First-principles data

Within optB88-vdW, GaAlMn6N2 (#225) is found to have a conventional cell volume of 426.9 Å³ and a number of formula units Z of 4.
Bi4BaO6Br2 (#139) was studied in HSE06+D3(BJ), where its conventional cell volume equals 484.9 Å³ and its number of atoms in the cell equals 26.
Within DFT (PBEsol), YB6 (#221) is found to have a conventional cell volume (7 atoms) of 67.69 Å³ and a volume per atom of 9.671 Å³.
PbGeP2 (#122) was studied in PET-MAD-S 1.6 (machine-learned potential), where its conventional cell volume equals 387.5 Å³ and its number of atoms in the cell equals 16.
Zr5S4 (#87) was studied in SevenNet-l3i5 (machine-learned potential), where its conventional cell volume (Z = 2) equals 381.9 Å³ and its volume per atom equals 21.22 Å³.
Within DFT (r2SCAN), RhTiLiSi (#216) is found to have a conventional cell volume of 209.1 Å³ and a number of formula units Z of 4.
In2PAs (#115) was studied in DFT (PBE), where its conventional cell volume (4 atoms) equals 111.8 Å³.
Within DFT (r2SCAN), AlAu4Sc (#216) is found to have a conventional cell volume (Z = 4) of 452.3 Å³ and a volume per atom of 18.85 Å³.
Al2K2As2O (#2) was studied in DFT (r2SCAN), where its conventional cell volume (Z = 1) equals 157.0 Å³.
Within PET-OMAD-S (machine-learned potential), Pb5Pt2 (#166) is found to have a conventional cell volume (hexagonal axes) of 558.7 Å³ and a number of atoms in the cell of 21.
Ni5Co (#123) was studied in DFT (r2SCAN), where its conventional cell volume (6 atoms) equals 63.20 Å³.
Within DFT (LDA), BaSr3H4As4 (Imm2) is found to have a conventional cell volume of 548.2 Å³, a number of formula units Z of 2 and a volume per atom of 22.84 Å³.
NaCa3VN4 (P-1) was studied in DFT (PBE), where its conventional cell volume equals 275.9 Å³ and its number of atoms in the cell equals 18.
Ga3In5N8 (#8) was studied in PET-OMAD-S (machine-learned potential), where its conventional cell volume equals 443.9 Å³, its number of atoms in the cell equals 32 and its volume per atom equals 13.87 Å³.
Within DFT (r2SCAN), SrLa2Y (R3m) is found to have a conventional cell volume (hexagonal axes, Z = 3) of 489.7 Å³.
Mo5Al2 (#166) was studied in DFT (PBEsol), where its conventional cell volume (hexagonal axes, Z = 3) equals 318.3 Å³ and its volume per atom equals 15.16 Å³.